K2Na2SeTe in P4mm / PBEsol / minimum optical phonon frequency ω_min at the Γ point (imaginary modes negative) 67.85 cm-1 / ε_∞ (isotropic average) 4.200 / directionally averaged lattice thermal conductivity κ_L at 300 K 1.087 W/m·K / 300 K lattice thermal conductivity (LTC) transverse to the c axis 1.205 W/m·K / c-axis lattice thermal conductivity at 300 K 0.852 W/m·K / average κ_L at 300 K (isotopically pure) 1.091 W/m·K